We ran DFT-r2SCAN on B2 YbCd and found that its elastic constant C11 is 58.7 GPa, its elastic constant C12 is 36.2 GPa and its elastic constant C44 is 38.5 GPa.
We ran r2SCAN+rVV10 on Bi8S9 (space group R-3m) and found that its elastic constant C11 is 88.4 GPa, its elastic constant C12 is 32.0 GPa, its elastic constant C13 is 22.9 GPa, its elastic constant C33 is 30.3 GPa, its elastic constant C44 is 17.0 GPa and its elastic constant C14 is -9.1 GPa.
When NiPS4 (space group P-1) is calculated with r2SCAN+rVV10, the elastic constant C44 is 30.8 GPa, the elastic constant C55 is 9.6 GPa, the elastic constant C66 is 11.4 GPa, the elastic constant C14 is 6.0 GPa, the elastic constant C15 is -1.4 GPa and the elastic constant C16 is -3.3 GPa.
When In2Te (space group Cmcm) is calculated with r2SCAN+rVV10, the elastic constant C11 is 59.8 GPa, the elastic constant C12 is 39.6 GPa, the elastic constant C13 is 7.2 GPa, the elastic constant C22 is 66.7 GPa, the elastic constant C23 is 9.7 GPa and the elastic constant C33 is 74.4 GPa.